{"compound": "hexagonal yttrium magnesium aluminum sulfide Y3MgAlS7", "space_group": "P63", "method": "r2SCAN", "rms vibrational amplitude of yttrium in the c direction at 298 K [Å]": 0.090, "rms thermal displacement of Y atoms normal to the c axis at 298 K [Å]": 0.092, "rms vibrational amplitude of magnesium in the c direction at 298 K [Å]": 0.084, "rms thermal displacement of Mg atoms normal to the c axis at 298 K [Å]": 0.090, "rms vibrational amplitude of aluminum in the c direction at 298 K [Å]": 0.076, "rms thermal displacement of Al atoms normal to the c axis at 298 K [Å]": 0.092}
{"compound": "rhombohedral Ti2NbNi2Zn2 intermetallic", "space_group": "R-3m", "method": "r2SCAN", "volume [Å3/atom]": 14.5}
{"compound": "triclinic bismuth manganese iron oxide Bi4MnFe3O12", "space_group": "P1", "method": "r²SCAN+U", "convex hull distance ΔE_hull [meV per atom]": 17, "density [g cm⁻³]": 8.27, "ΔE_f with SOC [eV/atom]": -1.469}
{"compound": "tetragonal Ga2SiS (211)", "space_group": "I-42d", "method": "r2SCAN", "specific surface energy [J m-2]": 0.79}
{"compound": "orthorhombic Nb12VAl3 intermetallic", "space_group": "Pmmm", "method": "r2SCAN", "enthalpy of formation [eV/atom]": -0.18}
{"compound": "anticotunnite sodium sulfide", "system": "CB electrons", "method": "r²SCAN + spin-orbit coupling", "S (600 K, doping 1e+18 cm⁻³) [μV/K]": -423, "S (600 K, doping 1e+19 cm⁻³) [μV/K]": -231, "S (600 K, doping 1e+20 cm⁻³) [μV/K]": -81}
{"compound": "BeB2C2", "space_group": "Pmmn", "method": "HSE06", "optical permittivity ε_opt": 7.61, "refractive index n": 2.76, "optical anisotropy Δn": 0.498, "R (below E_g)": 0.219, "electronic polarizability α_e [Å³ per formula unit]": 6.39}
{"compound": "tetragonal Ni12Ge3Sb", "space_group": "P4/mmm", "method": "r2SCAN", "bulk resistivity times mean free path along the axis where the product is largest [×10⁻¹⁶ Ω m²]": 43.2}